DFT results

When Gd5Si3C (space group P63/mcm) is calculated with r²SCAN, the mean Bader basin volume V_Bader of Gd is 18.6 Å^3, the mean Bader basin volume V_Bader of Si is 32.0 Å^3 and the mean Bader basin volume V_Bader of C is 16.9 Å^3.

We ran r²SCAN on Li3NpSb2Se6 (space group No. 12) and found that its mean Bader basin volume V_Bader of Li is 4.1 Å^3, its mean Bader basin volume V_Bader of Np is 22.0 Å^3, its mean Bader basin volume V_Bader of Sb is 21.9 Å^3 and its mean Bader basin volume V_Bader of Se is 34.7 Å^3.

When VCrC (space group No. 18) is calculated with r²SCAN, the mean Bader basin volume V_Bader of V is 9.8 Å^3, the mean Bader basin volume V_Bader of Cr is 10.5 Å^3 and the mean Bader basin volume V_Bader of C is 10.3 Å^3.

When ZnMnInS4 (space group No. 74) is calculated with r²SCAN, the mean Bader basin volume V_Bader of Zn is 13.9 Å^3, the mean Bader basin volume V_Bader of Mn is 10.3 Å^3, the mean Bader basin volume V_Bader of In is 14.4 Å^3 and the mean Bader basin volume V_Bader of S is 25.3 Å^3.

When Hg7P4Br6 (space group No. 14) is calculated with r²SCAN+rVV10, the mean Bader basin volume V_Bader of Hg is 24.7 Å^3, the mean Bader basin volume V_Bader of P is 19.3 Å^3 and the mean Bader basin volume V_Bader of Br is 32.1 Å^3.

We ran r²SCAN on LaScSi (space group I4/mmm) and found that its mean Bader basin volume V_Bader of La is 26.7 Å^3, its mean Bader basin volume V_Bader of Sc is 16.1 Å^3 and its mean Bader basin volume V_Bader of Si is 34.3 Å^3.

We ran r²SCAN+rVV10 on TlAgZrTe3 (space group No. 11) and found that its mean Bader basin volume V_Bader of Tl is 30.5 Å^3, its mean Bader basin volume V_Bader of Ag is 20.6 Å^3, its mean Bader basin volume V_Bader of Zr is 15.1 Å^3 and its mean Bader basin volume V_Bader of Te is 37.6 Å^3.

When SrFe3Cl12 (space group No. 161) is calculated with r²SCAN+U+rVV10, the mean Bader basin volume V_Bader of Sr is 17.9 Å^3, the mean Bader basin volume V_Bader of Fe is 11.1 Å^3 and the mean Bader basin volume V_Bader of Cl is 32.4 Å^3.